When a (0001)-oriented Sc6IrO12 surface [R-3] is calculated with r2SCAN+rVV10, the surface semilocal electron affinity is 5.65 eV and the surface semilocal ionisation energy is 6.50 eV.

When a (0 0 1)-oriented AgCO2 surface [P2_1/c] is calculated with r2SCAN+rVV10 (remark: the crystal distorts in a learned potential), the surface semilocal electron affinity is 3.45 eV and the surface semilocal ionisation energy is 6.13 eV.

We ran r2SCAN meta-GGA on a (0 1 0)-oriented BaPbGeO4 surface [P2_12_12_1] (remark: about 0.8 eV less on a face of like energy) and found that its surface semilocal electron affinity is 2.50 eV and its surface semilocal ionisation energy is 6.50 eV.

We ran r2SCAN+rVV10 on the (11-1) surface of GaAsO4 [P21/c] and found that its surface semilocal electron affinity is 6.26 eV and its surface semilocal ionisation energy is 8.22 eV.

When the (10-14) facet of rhombohedral C60 polymer (C) [R-3m] is calculated with r2SCAN+rVV10, the surface semilocal electron affinity is 4.41 eV and the surface semilocal ionisation energy is 5.27 eV. Experiment gives C (diamond, Fd-3m) a surface electron affinity of -1.3 eV (hydrogen-terminated surface). Experiment gives C60 (fullerite, Fm-3m) a surface ionisation energy of 6.2 eV (UPS).

When the (01-11) surface of K2NbF6 [P-3m1] is calculated with r2SCAN+rVV10, the surface semilocal electron affinity is 3.10 eV and the surface semilocal ionisation energy is 4.02 eV.

We ran r2SCAN+rVV10 on the (110) surface of AcGaO3 [Pm-3m] (remark: about 1.2 eV less on a face of like energy) and found that its surface semilocal electron affinity is 2.68 eV and its surface semilocal ionisation energy is 6.68 eV.

When a (1 0 0)-oriented TlMgF3 surface [Fd-3m] is calculated with r2SCAN+rVV10 (remark: a learned potential puts a cut that couldn't be used 0.14 J/m² lower; the crystal distorts in a learned potential), the surface semilocal electron affinity is 6.30 eV and the surface semilocal ionisation energy is 7.30 eV.

We ran r2SCAN+rVV10 on a (0 1 1)-oriented Cd(HF2)2 surface [Fddd] and found that its surface semilocal electron affinity is 4.16 eV and its surface semilocal ionisation energy is 9.83 eV.

When the (110) surface of K12SiTe3F10 [Pmmm] is calculated with r2SCAN meta-GGA (remark: the crystal distorts in a learned potential), the surface semilocal electron affinity is -0.15 eV and the surface semilocal ionisation energy is 2.88 eV.